Within r²SCAN+rVV10, NbReTe₄ in P-6m2, No. 187 is found to have a conventional cell volume (Z = 1) of 159.6 Å³ and a volume per atom of 26.61 Å³.
Within r2SCAN, Li3AuS2 in R32 is found to have a conventional cell volume (hexagonal axes) of 394.8 Å³ and a number of formula units Z of 3.
ordered MnAs₃.₅P₀.₅ in P1, No. 1 was studied in PBEsol, where its conventional cell volume (10 atoms) equals 172.1 Å³.
Hg2SiSeS3 in P1 was studied in PBEsol, where its conventional cell volume equals 162.8 Å³ and its number of atoms in the cell equals 7.
perovskite NaFeF₃ was studied in PBEsol, where its conventional cell volume equals 239.6 Å³ and its number of atoms in the cell equals 20.
Within PBEsol, NaBa₂NCl₂ in P-3m1, No. 164 is found to have a conventional cell volume of 151.3 Å³, a number of atoms in the cell of 6 and a volume per atom of 25.22 Å³.
Within r2SCAN, IrAl in Pm, No. 6 is found to have a conventional cell volume (Z = 4) of 113.8 Å³.
C-type Lu₂Si₂O₇ was studied in HSE06, where its conventional cell volume equals 279.0 Å³, its number of formula units Z equals 2 and its volume per atom equals 12.68 Å³.
Within r2SCAN, ordered Sr₀.₈Ca₀.₂FeO₃ in P4/m, No. 83 is found to have a conventional cell volume (25 atoms) of 276.8 Å³.
Sc5MgGa3 in P63/mcm was studied in r2SCAN, where its conventional cell volume (Z = 2) equals 360.2 Å³.
Within r²SCAN+rVV10, RhPd₂Sn in P4/mmm, No. 123 is found to have a conventional cell volume (4 atoms) of 62.07 Å³.
LaSc3InN5 in Imm2 was studied in HSE06, where its conventional cell volume (Z = 2) equals 261.6 Å³ and its volume per atom equals 13.08 Å³.
Within PBEsol, Na₄Mg₂SeS₃ in Pmm2, No. 25 is found to have a conventional cell volume of 253.0 Å³ and a number of formula units Z of 1.
Fe5AgSe2 in Cmcm was studied in r²SCAN+rVV10, where its conventional cell volume equals 1075 Å³, its number of formula units Z equals 8 and its volume per atom equals 16.79 Å³.
Within PBEsol, GeAs2S2Te2 in I-4m2 is found to have a conventional cell volume of 317.7 Å³ and a number of formula units Z of 2.
Within r²SCANh, Y₁₁MnGa₂₀O₄₈ in C2, No. 5 is found to have a conventional cell volume (160 atoms) of 1830 Å³.
Within r²SCANh, Cu₂CdTiTe₄ in P-42m, No. 111 is found to have a conventional cell volume (8 atoms) of 234.3 Å³ and a volume per atom of 29.29 Å³.
CdV₄GaC₂ in P-6m2, No. 187 was studied in r²SCAN+SOC, where its conventional cell volume equals 99.67 Å³ and its number of atoms in the cell equals 8.
In4AlAs3Sb2 in Imm2 was studied in MACE-MPA-0 (machine-learned potential), where its conventional cell volume equals 615.5 Å³, its number of atoms in the cell equals 20 and its volume per atom equals 30.78 Å³.
Within r²SCAN+D3(BJ)-ATM, BaMg₂InGa in I4mm, No. 107 is found to have a conventional cell volume of 273.7 Å³, a number of atoms in the cell of 10 and a volume per atom of 27.37 Å³.
Within r²SCAN+SOC, BaPt₂Cu₃ in P6/mmm, No. 191 is found to have a conventional cell volume (6 atoms) of 107.0 Å³.
Within r2SCAN, Zr₃Al₃N in Fd-3m, No. 227 is found to have a conventional cell volume (112 atoms) of 1841 Å³ and a volume per atom of 16.44 Å³.
NbGeSb in P4/nmm was studied in r2SCAN, where its conventional cell volume (6 atoms) equals 114.7 Å³ and its volume per atom equals 19.12 Å³.
LiNi₂Sn₃ in P-6m2, No. 187 was studied in r2SCAN, where its conventional cell volume (Z = 1) equals 111.1 Å³.
TaMo₂W₃ in P4/mmm, No. 123 was studied in r2SCAN, where its conventional cell volume (Z = 1) equals 96.73 Å³.
Within r2SCAN, Zr₄Fe₄Si₇ in I4/mmm, No. 139 is found to have a conventional cell volume of 858.6 Å³ and a number of formula units Z of 4.
Within PBEsol, ErTeF in P4/nmm, No. 129 is found to have a conventional cell volume of 119.7 Å³ and a number of atoms in the cell of 6.
Within PBEsol, Hf₄WSi₅ in R-3m, No. 166 is found to have a conventional cell volume (hexagonal axes, Z = 3) of 537.0 Å³.
Sc₄Pd₅In in P4/mmm, No. 123 was studied in SevenNet-l3i5 (machine-learned potential), where its conventional cell volume equals 183.0 Å³ and its number of atoms in the cell equals 10.
Within PET-OMat-S (machine-learned potential), Ru4NiPt3Al8 in I4/mmm is found to have a conventional cell volume (Z = 2) of 436.4 Å³.
SrNiAl₂ in Cmcm, No. 63 was studied in PBEsol, where its conventional cell volume (Z = 4) equals 323.7 Å³ and its volume per atom equals 20.23 Å³.
Nb₃NiB₄ in Pmmm, No. 47 was studied in PBE, where its conventional cell volume (8 atoms) equals 84.64 Å³ and its volume per atom equals 10.58 Å³.